DFT results

[r²SCAN] BaLaNO₅Ti₂ [#1]: ΔEf = -3.21 eV atom⁻¹
[HSE06] AlPdSb [#216]: ΔEf = -0.57 eV atom⁻¹
[r²SCAN] Mn₂V₅Zn₃ [#6]: ΔEf = -0.09 eV atom⁻¹
[HSE06] Ag₂AsCaPSr [#164], 2 + 2 superlattice: ΔEf = -0.84 eV atom⁻¹
[SevenNet-l3i5 (machine-learned potential)] Na₂S₃SeSnZr [#6]: ΔEf = -1.13 eV atom⁻¹
[r²SCAN] AuCu₂Rh [#139]: ΔEf = 0.04 eV atom⁻¹
[r2SCAN+rVV10] At₄Li₂Zn [#121]: ΔEf = -0.84 eV atom⁻¹
[r²SCAN] MnRhZr₂ [#123]: ΔEf = -0.44 eV atom⁻¹
[r2SCAN+rVV10] Cu2ZnAs2 [P-421m]: ΔEf = -0.01 eV atom⁻¹
[r²SCAN] Li3PtSc3O8 [R-3m]: ΔEf = -2.69 eV atom⁻¹
[r2SCAN+rVV10] Br₈P₂Pt [#12]: ΔEf = -0.42 eV atom⁻¹
[r²SCAN] AgScSe₃Sr [#62]: ΔEf = -1.64 eV atom⁻¹
[SevenNet-0 (machine-learned potential)] MgTi₂W [#123] (remark: doubtful: it relaxed to a cell whose proportions differ from the given one's by over 8%): ΔEf = -0.10 eV atom⁻¹
[PBEsol] Co₂Rh₃Ru₂Ti [#25]: ΔEf = -0.10 eV atom⁻¹
[r²SCAN] Fe₂Pt [#139]: ΔEf = -0.20 eV atom⁻¹
[r²SCAN] GaSi₂ [#164]: ΔEf = 0.33 eV atom⁻¹
[r2SCAN+U] La₂O₇U₂ [#227]: ΔEf = -3.72 eV atom⁻¹
[rVV10] Co₄MgZr [#216]: ΔEf = -0.24 eV atom⁻¹
[r²SCAN] CCo₂Sc₂Sn₂ [#12]: ΔEf = -0.34 eV atom⁻¹
[r2SCANh] Hf₅N₄Y [#12]: ΔEf = -1.51 eV atom⁻¹
[r2SCAN+U] Ni₁.₅Fe₀.₅GeO₄ [#227], random solid solution: ΔEf = -1.62 eV atom⁻¹
[MACE-MPA-0 (machine-learned potential)] Pb₃S₂Te [#164], P-3m1 order with 17% unlike pairs: ΔEf = -0.49 eV atom⁻¹
[PET-OMAD-S (machine-learned potential)] HfNb₃Ru₂Zn₂ [#107]: ΔEf = -0.14 eV atom⁻¹
[LDA] IrPt2PdSi4 [Pm]: ΔEf = -0.72 eV atom⁻¹
[BLYP+D3(BJ)] AgAl₄Cu₃O₈ [#166]: ΔEf = -2.23 eV atom⁻¹
[r2SCAN+rVV10] CoSnSi [F-43m]: ΔEf = -0.03 eV atom⁻¹
[r2SCAN+rVV10] SeSn₆Te₅ [#12]: ΔEf = -0.30 eV atom⁻¹
[r²SCAN] Ga₃Pt₄Sr₂Ti [#115]: ΔEf = -0.91 eV atom⁻¹
[PET-OMat-S (machine-learned potential)] GePtSiZr [#31]: ΔEf = -0.62 eV atom⁻¹
[MS2] iridium disulfide [#62]: ΔEf = -0.35 eV atom⁻¹ [lab value: formation enthalpy = -138 kJ/mol]
[PBEsol] IrRuW₂ [#123]: ΔEf = -0.12 eV atom⁻¹
[r²SCAN] AlFe₂Si [#123]: ΔEf = -0.23 eV atom⁻¹